DFT results

Compound	Space group	Functional	Li-site V_zz [×10²¹ V/m²]	Li quadrupolar asymmetry parameter η_Q	Magnitude of the Li quadrupole coupling constant [MHz]	Maximum lithium nuclear quadrupole resonance (NQR) frequency [MHz]	P-site V_zz [×10²¹ V/m²]	P quadrupolar asymmetry parameter η_Q
Na2LiB5P2O14	P21/m	r2SCAN	-0.115	0.15	0.112	0.056	-4.52	0.20